Computed values

* Ag2SnSeS2 (space group Cmc2_1, No. 36), substitutional N impurity at the S site (N_S): DFT-HSE06 (1+/0) charge transition level above the VBM 0.32 eV, (1+/0) charge transition level below the CBM 0.73 eV, (0/1−) charge transition level above the VBM 0.63 eV, (0/1−) charge transition level below the CBM 0.42 eV
* CdSc2Se4 (space group Fd-3m, No. 227), substitutional Co impurity at the Sc site (Co_Sc): r2SCAN+rVV10 with HSE06 band edges (0/1−) charge transition level above the VBM 0.78 eV, (0/1−) charge transition level below the CBM 0.57 eV
* Cu2MgO4 (space group I41/a), interstitial Cu: r2SCAN with HSE06 band edges (remark: further charges may be stable) (3+/2+) charge transition level above the VBM 0.39 eV, (3+/2+) charge transition level below the CBM 1.73 eV, (2+/1+) charge transition level above the VBM 1.28 eV, (2+/1+) charge transition level below the CBM 0.83 eV
* beta-Si3N4, Ge-C pair (Ge_Si–C_Si): DFT-HSE06 (1+/0) charge transition level above the VBM 0.55 eV, (1+/0) charge transition level below the CBM 5.22 eV, (0/1−) charge transition level above the VBM 4.13 eV, (0/1−) charge transition level below the CBM 1.64 eV, (1−/2−) charge transition level above the VBM 4.18 eV, (1−/2−) charge transition level below the CBM 1.60 eV
* m-ZrO2, Ta-Mg pair (Ta_Zr–Mg_Zr): DFT-HSE06 (remark: the host may rearrange around Mg_Zr–Ta_Zr(+2); the host may rearrange around Mg_Zr–Ta_Zr(+1)) (2+/1+) charge transition level above the VBM 0.57 eV, (2+/1+) charge transition level below the CBM 4.63 eV
* hafnon (HfSiO4), Hf vacancy (V_Hf): PBE0 (0/2−) charge transition level above the VBM 2.15 eV
* AgAlTeSe (space group I212121), F on Se's site: DFT-HSE06 (1+/1−) charge transition level above the VBM 1.49 eV, (1+/1−) charge transition level below the CBM 0.58 eV
* α-SnSe (space group Pnma, No. 62), Sn antisite on the Se site (Sn_Se): r2SCAN+rVV10 with HSE06 band edges (0/1−) charge transition level above the VBM 0.53 eV, (0/1−) charge transition level below the CBM 0.51 eV
* HfZrO4 (space group P2_1, No. 4), substitutional F impurity at the O site (F_O), site 2a at 0.43 0.14 0.37: r2SCAN with HSE06 band edges (1+/0) charge transition level above the VBM 4.94 eV, (1+/0) charge transition level below the CBM 0.77 eV
* B4 MgSe, substitutional vanadium impurity at the Mg site: r2SCAN+rVV10 with HSE06 band edges (2+/1+) charge transition level above the VBM 0.05 eV, (2+/1+) charge transition level below the CBM 3.63 eV, (1+/0) charge transition level above the VBM 1.98 eV, (1+/0) charge transition level below the CBM 1.70 eV
* SrCaTeSe (space group R3m, No. 160), Te vacancy (V_Te): DFT-HSE06 (remark: further charges may be stable) (2+/1+) charge transition level above the VBM 1.26 eV, (2+/1+) charge transition level below the CBM 1.15 eV, (1+/0) charge transition level above the VBM 2.09 eV, (1+/0) charge transition level below the CBM 0.32 eV
* Ga3AlN4 (space group Pm, No. 6), substitutional Si impurity at the Al site (Si_Al): r2SCAN with HSE06 band edges (1+/0) charge transition level above the VBM 3.68 eV, (1+/0) charge transition level below the CBM 0.04 eV
* thortveitite-type Mg2P2O7, O interstitial (O_i): r2SCAN with HSE06 band edges (1−/2−) charge transition level above the VBM 2.98 eV, (1−/2−) charge transition level below the CBM 4.51 eV
* Si2(CN2)N2 (space group Aea2, No. 41), substitutional Cu impurity at the C site (Cu_C): r2SCAN with HSE06 band edges (2−/3−) charge transition level above the VBM 4.10 eV, (2−/3−) charge transition level below the CBM 1.67 eV
* GaAl7N8 (space group Cm, No. 8), N antisite on the Ga site (N_Ga): r2SCAN with HSE06 band edges (2+/1+) charge transition level above the VBM 1.21 eV, (2+/1+) charge transition level below the CBM 4.02 eV, (1+/0) charge transition level above the VBM 2.30 eV, (1+/0) charge transition level below the CBM 2.92 eV, (0/1−) charge transition level above the VBM 2.86 eV, (0/1−) charge transition level below the CBM 2.37 eV
* Na14Mg2Te9 (space group P-3, No. 147), H in an interstitial position (H_i): DFT-HSE06 (1+/1−) charge transition level above the VBM 1.78 eV, (1+/1−) charge transition level below the CBM 1.25 eV